Computed values

C49 HfGe2, -1.5% biaxial strain in the (001) plane; r²SCAN; largest Hf–ligand distance in the first coordination shell 3.074 Å; strain along the (001) plane normal 1.018 %
Hf2Te (C2/m, #12), +2% biaxial strain in the (001) plane; r²SCAN; largest Hf–ligand distance in the first coordination shell 3.827 Å; strain along the (001) plane normal -1.428 %